Compound; Space group; Case; Theory; Result
monoclinic ordered Hg0.5Zn0.5S; Cm; lanthanum on the mercury site, Wyckoff position 2a at (0.24, 0, 0.73), chemical potentials most favourable to the defect; r2SCAN with HSE06 band edges; "E_f(q = +1, E_F = E_VBM) 0.32 eV; E_f(q = 0, E_F = E_VBM) 1.83 eV"
tetragonal Sr3BN3; P4/mmm; nitrogen on the boron site, in the growth limit that most favours this defect; r2SCAN with HSE06 band edges; "E_f(q = 0, E_F = E_VBM) 1.73 eV; E_f(q = -1, E_F = E_VBM) 3.02 eV; E_f(q = -2, E_F = E_VBM) 4.89 eV"
tetragonal BaMgAsF; P4/nmm; barium on the magnesium site, in the growth limit that most favours this defect; r2SCAN with HSE06 band edges; "E_f(q = 0, E_F = E_VBM) 2.65 eV; E_f(q = -1, E_F = E_VBM) 5.17 eV; E_f(q = -2, E_F = E_VBM) 7.94 eV"
tetragonal Ga2SiS; I-42d; silicon on the gallium site, in the growth limit that most favours this defect; r2SCAN with HSE06 band edges; "E_f(q = +1, E_F = E_VBM) -0.08 eV; E_f(q = 0, E_F = E_VBM) 1.61 eV; E_f(q = -1, E_F = E_VBM) 3.10 eV"